Calculated properties

Formula & Symmetry & System & Theory & Remark & Result & observed \\
\hline
ZrSnTe4 & Cmc21, No. 36 & - & TM & doubtful: it includes the strain energy of another functional's geometry & formation energy per atom -0.62 eV/atom & - \\
TiTaC & R3m, No. 160 & Zr_Ta (site 1 of 2), 1-in-8 replacement & r2SCAN & - & energy of substitution -0.04 eV & - \\
diamond cubic Si & Fd-3m & - & optB88-vdW & - & lattice parameter a 5.470 Å & a = 5.431 Å (diamond cubic, 300 K) \\
Sr3PtZn2 & Pnma & - & r2SCAN & - & Fermi-level density of states g(EF) in the presence of SOC 0.69 per eV per atom & - \\
CsNdCuTe3 & R3m & (0001) surface & r2SCAN+rVV10 & - & surface formation energy 0.36 J m-2 & - \\
K2MoCl4F2 & P-1, No. 2 & - & r2SCAN+U & - & energy above the hull (EAH) 10 meV/atom; ρ 2.82 g/cm³ & - \\
Ca3Mg2Sb4 & C2/m & - & HSE06 & - & computed band gap with SOC 0.00 eV & - \\
C10H11N3O4 & P-1, No. 2 & - & r2SCAN+rVV10 & - & average electron effective mass 13.00 m0 & - \\
BaGeOF4 & Pbcm, No. 57 & V_Ba & r2SCAN with HSE06 band edges & - & unpaired-electron count n_unp at a net charge of -1 1; unpaired-electron count n_unp at a net charge of -2 0.00 & - \\
CoMnGaO4 & P4122, No. 91 & - & r2SCAN & - & mean Co spin moment together with the spin it induces in its surroundings 2.96 μB; mean Mn spin moment together with the spin it induces in its surroundings 3.95 μB & - \\
TaOs3Be8 & P3m1 & - & r2SCAN & - & wavelength of the dip in reflectivity 560 nm; reflectivity at the dip 50 % & - \\
MnIn2Br6Cl2 & C2/m, No. 12 & - & HSE06 & - & computed E_gap 3.40 eV & - \\
NdSb2 & Cmce, No. 64 & Sb-121 Mossbauer data & r2SCAN+rVV10 & - & mean isomer shift δ with respect to InSb -0.46 mm/s & - \\
K2Sn(NH2)6 & R-3, No. 148 & V_N, in equilibrium with the host's decomposition products & r2SCAN with HSE06 band edges & further charges may be stable & formation energy E_f of the defect with charge +1 for a Fermi level at the top of the valence band -1.33 eV; formation energy E_f of the defect with charge -1 for a Fermi level at the top of the valence band 5.18 eV & - \\
Ba3MnRu2O9 & P-3m1 & at 300 K & r2SCAN+U & - & κph ∥ a 4.8 W m-1 K-1; κ_lat (b axis) 4.8 W m-1 K-1; κL along c 4.3 W m-1 K-1 & - \\
Ba6IrPt2 & R-3, No. 148 & - & r2SCAN & - & number of electrons per f.u. not assigned to any atom 0.09 & - \\